Computed values

At the HSE06 hybrid DFT level, Na2SnSe2 [P-3m1] shows a calculated band gap of 1.40 eV. According to HSE06+D3(BJ), indium nitride (biaxial ε<sub>∥</sub> = -1.6%, (0001) plane) has a calculated band gap of 0.72 eV. Experimentally, unstrained InN (P63mc) has a band gap of 0.7 eV (approximate). At the PBE0 level, ordered Ba<sub>0.75</sub>Sr<sub>0.25</sub>F<sub>2</sub> [I4/mmm] shows a calculated band gap of 9.42 eV. At the HSE06 hybrid DFT level, CsScMo2O8 [P-3m1] shows a calculated band gap of 5.21 eV.